Computed values

crystal; space group; functional; result
trigonal Mn3Co2Rh4Ge3; P-3m1, No. 164; r²SCAN; "cell volume 157.7 Å³; number of formula units Z 1"
trigonal Pt3Co5Pd2; P3m1, No. 156; r²SCAN; unit cell volume (Z = 1) 133.7 Å³
orthorhombic LaTaO4; Cmc21, No. 36; r²SCAN; "unit cell volume (Z = 4) 328.6 Å³; volume per atom 13.69 Å³"
monoclinic W2Nb2GeSi7; Pm, No. 6; PBEsol; "cell volume V 169.2 Å³; number of formula units Z 1; volume per atom 14.10 Å³"
monoclinic Rb12Zn17SnS24; C2, No. 5; r²SCAN; "cell volume V 2647 Å³; number of formula units Z 2"
orthorhombic Cd2Zn2SeTe3; Pmm2, No. 25; Stillinger-Weber (force field); "unit cell volume 235.7 Å³; number of formula units Z 1"
hexagonal HfPdAs; P-62m, No. 189; PET-OMat-S (machine-learned potential); "conventional cell volume 154.7 Å³; number of formula units Z 3; volume per atom 17.19 Å³"
ZrPtIn; F-43m; MS2; "volume of the conventional unit cell (12 atoms) 259.0 Å³; volume per atom 21.58 Å³"
cubic Sc3WO6; Ia-3, No. 206; r²SCAN; "unit cell volume (80 atoms) 955.2 Å³; volume per atom 11.94 Å³"
PtNi2Pb; I-4m2; MACE-MPA-0 (machine-learned potential); cell volume V (8 atoms) 121.3 Å³
SnAsSe; Pnna; rev-vdW-DF2; "volume of the conventional unit cell 698.4 Å³; number of formula units Z 8; volume per atom 29.10 Å³"
ScHfTi2Sb2; I4mm; r²SCAN; unit cell volume (12 atoms) 247.3 Å³
orthorhombic GeSc2Se2Te2; Imm2, No. 44; PBEsol; "volume of the unit cell 356.0 Å³; number of formula units Z 2"
tetragonal MgHfZn; P4/nmm, No. 129; SOGGA11; "cell volume V 123.2 Å³; number of atoms in the cell 6"
orthorhombic In2Al2NSb3; Pmm2, No. 25; MS1; "cell volume 208.9 Å³; number of formula units Z 1; volume per atom 26.12 Å³"
orthorhombic ScAu6Zn6; Immm, No. 71; r²SCAN; "unit cell volume 423.3 Å³; number of atoms in the cell 26; volume per atom 16.28 Å³"
trigonal Nb4S3Se4Te; P3m1, No. 156; r²SCAN+D3(BJ); "unit cell volume 260.5 Å³; number of atoms in the cell 12"
NaLiMg2Pd2H6; P-3m1; revPBE; "cell volume V 147.8 Å³; number of formula units Z 1"
hexagonal LiMgSn; P63/mmc, No. 194; PBEsol; "unit cell volume 129.1 Å³; number of formula units Z 2"
trigonal PoTe2; P-3m1, No. 164; r²SCAN+rVV10; unit-cell volume (3 atoms) 105.9 Å³
Pt2S2SeTe; P3m1; r²SCAN+rVV10; "unit cell volume 126.3 Å³; number of atoms in the cell 6"
rhombohedral Bi2Te3; R-3m; r²SCAN; volume of the unit cell (hexagonal axes, Z = 3) 547.0 Å³
tetragonal Ir2ZnAl; P4/mmm, No. 123; PBEsol; conventional cell volume (Z = 1) 53.37 Å³
monoclinic In2Te2BrI; Cm, No. 8; optPBE-vdW; "unit-cell volume 478.1 Å³; number of formula units Z 2; volume per atom 39.84 Å³"